Calculated properties

Q: What does r2SCAN+rVV10 give for BaSr2Sb2 in P-3m1?
A: The entropy of lattice vibrations at 50 K is 47.5 J/(mol K), the entropy of lattice vibrations at 100 K is 111.0 J/(mol K), the entropy of lattice vibrations at 200 K is 190.5 J/(mol K), the entropy of lattice vibrations at 298 K is 239.0 J/(mol K), the entropy of lattice vibrations at 600 K is 325.0 J/(mol K) and the entropy of lattice vibrations at 1000 K is 388.5 J/(mol K).

Q: What does r2SCAN+rVV10 give for Ba3SeF3 in R-3?
A: The entropy of lattice vibrations at 50 K is 36.4 J/(mol K), the entropy of lattice vibrations at 100 K is 102.9 J/(mol K), the entropy of lattice vibrations at 200 K is 202.3 J/(mol K), the entropy of lattice vibrations at 298 K is 267.4 J/(mol K), the entropy of lattice vibrations at 600 K is 387.1 J/(mol K) and the entropy of lattice vibrations at 1000 K is 475.3 J/(mol K).